First-principles data

r²SCAN+rVV10 predicts that monolayer MoSe2 on 1T-TaS2 has an unrelaxed work of separation W_sep of 0.357 J m-2, a sheet-to-surface distance of 3.17 angstrom, a contact work function of 5.20 eV and a vacuum level shift on adding the 2D layer of -0.148 eV.
DFT-r2SCAN predicts that lammerite (Cu3(AsO4)2) [P21/c] has a convex hull distance ΔE_hull of 0.0 meV atom⁻¹, a cohesive energy (E_coh) of 4.17 eV/atom and a density ρ of 5.24 g/cm3. In the lab, it shows a density of 5.032 g/cm³ (synthetic monoclinic P21/c, X-ray density from cell).
DFT-r2SCAN gives the (111) surface of Ag7CuP8N16 [P-4] (remark: may be polar) an E_surf of 1.45 J m-2.
DFT-r2SCAN gives CsF6HgNa [P312, #149] an atomic volume of 21.1 A^3/atom.
DFT-HSE06 gives BiK4SbZn [R3m, #160] a theoretical energy band gap of 1.20 eV.
DFT-r2SCAN predicts that CaLa2Ru [P21/m, #11] has an elastic constant C46 of 4.0 GPa.
r²SCAN+rVV10 predicts that amorphous In0.69Zn0.18Hf0.13O1.48 (remark: a learned potential made the glass) has a density ρ of 7.134 g/cm3, an E of 111.752 GPa, a ⟨CN_cation⟩ of 5.478, an average distance between bonded atoms of 2.128 angstrom and a formation energy relative to the pure elements of -2.043 eV/atom.
r²SCAN+rVV10 predicts that Cs5AgBi2 [R-3m] has an avg. Bader charge (Cs) of 0.65 e, an avg. Bader charge (Ag) of -0.48 e and an avg. Bader charge (Bi) of -1.39 e.
DFT-r2SCAN gives Ca3O6RhSc [R-3c, #167] a K/G of 1.99, a speed of sound (longitudinal) of 7.01 km/s, a speed of sound (transverse waves) of 3.84 km/s, a Debye-averaged speed of sound of 4.29 km/s, a Debye temperature (ΘD) of 556 K and a minimum lattice thermal conductivity κ_min of 1.6 W/m-K.
DFT-HSE06 gives HoInS2 [R-3m, #166] (remark: 4f levels left out) a theoretical energy band gap of 1.45 eV.
WC predicts that AgAuCuS2 [P4/mmm, #123] (1 + 1 superlattice) has a theoretical energy band gap of 0.00 eV.
DFT-r2SCAN predicts that auerbakhite (As2MnS5Tl2) has a mh* along c of 1.0 m_e, a hole eff. mass (b direction) of 1.7 m_e and a hole mass along the a-axis of 16 m_e.